Simulation summary

* C26H28CoN6O8 (P-1): r2SCAN+rVV10 net magnetization 0.04 Bohr magnetons per atom
* monoclinic TiGeSi (C2/c): r²SCAN net magnetization 0.00 Bohr magnetons per atom
* tetragonal Zr2Al2P2F7 (I4/mmm): r²SCAN net magnetization 0.00 Bohr magnetons per atom
* orthorhombic AlPmO3 (Pnma): r²SCAN (remark: 4f moments left out) net magnetization 0.00 Bohr magnetons per atom